First-principles data

HfTaAsP in P6₃mc; PET-OMat-S (machine-learned potential); unit cell volume (Z = 2): 143.9 Å³
SrCaLi₂Sn₂ in P-3m1; HSE06; unit cell volume (6 atoms): 162.8 Å³
Ba₃SrAu₂O₄Br₂ in Cm; r2SCAN; unit cell volume (24 atoms): 625.9 Å³; volume per atom: 26.08 Å³
Tl₃AsS₄ fangite; vdW-DF-cx; unit cell volume: 855.0 Å³; number of formula units Z: 4; volume per atom: 26.72 Å³